A-La2O3, N_O-Sr_La pair; r2SCAN (remark: the host may rearrange around N_O–Sr_La(+4); N_O–Sr_La(+4) may not be converged); metastable (5+/4+) defect level above the top of the valence band: -0.61 eV
zircon (ZrSiO4), F_O-P_Si pair; r2SCAN; metastable (2+/1+) defect level above the top of the valence band: 3.55 eV; metastable (1+/0) defect level above the top of the valence band: 2.52 eV; metastable (1-/2-) defect level above the top of the valence band: 4.59 eV; metastable (2-/3-) defect level above the top of the valence band: 5.45 eV
bixbyite In2O3 (#206), Mg_In-N_O pair; PBE0 (remark: the host may rearrange around Mg_In–N_O(+4)); metastable (4+/3+) defect level above the top of the valence band: 1.38 eV
α-quartz SiO2 (P3221), Hf on Si's site next to interstitial Li; HSE06; metastable (1+/0) defect level above the top of the valence band: 6.46 eV; metastable (1+/0) defect level below the bottom of the conduction band: 1.32 eV
zincblende ZnS, Al_Zn-V_Zn pair; HSE06; metastable (0/1-) defect level above the top of the valence band: 0.55 eV; metastable (0/1-) defect level below the bottom of the conduction band: 2.82 eV
wurtzite GaN (P63mc), O on N's site next to a vacancy of N; r2SCAN; metastable (4+/3+) defect level above the top of the valence band: -0.50 eV
beta-Ga2O3 (C2/m), Si on Ga's site next to interstitial O; r2SCAN; metastable (1+/0) defect level above the top of the valence band: 2.19 eV; metastable (0/1-) defect level above the top of the valence band: 1.62 eV
rutile SnO2 (P42/mnm), Al on Sn's site next to Ga on Sn's site; HSE06 (remark: the host may rearrange around Al_Sn–Ga_Sn(+1); a lower state of Al_Sn–Ga_Sn(+1) may be missing; the host may rearrange around Al_Sn–Ga_Sn(0)); metastable (1+/0) defect level above the top of the valence band: 1.06 eV; metastable (1+/0) defect level below the bottom of the conduction band: 1.78 eV